(1 0 0)-oriented BaPd$_{2}$Sb$_{2}$ surface (P4/nmm); r2SCAN meta-GGA; surface energy per unit area: 0.66 J m-2
(11$\bar{2}$0)-oriented Cs$_{2}$K$_{2}$CdP$_{2}$ surface (R$\bar{3}$m), 14.4 Å slab; r2SCAN meta-GGA; E$_{vac}$ − E$_{VBM}$: 2.64 eV